Calculated properties

formula; space group; case; theory; lattice thermal conductivity κL of an individual 100 nm crystallite along the a axis [W/m-K]; phonon thermal conductivity in the b direction inside one 100 nm grain [W/m-K]; c-axis κph within one 100 nm crystallite [W/m-K]
orthorhombic Mg2BN2Cl; Pbca; at T = 300 K; DFT-r2SCAN; 1.9; 2.1; 2.3
CePO4; P6222; at 300 K; r2SCAN+U; 2.4; 2.4; 4.0
monoclinic Cr2(PO4)I; P2_1/c; at T = 300 K; r2SCAN+U; 2.1; 1.7; 2.3
orthorhombic Er3GaS6; Cmc2_1; at T = 600 K; DFT-r2SCAN; 1.3; 1.1; 1.4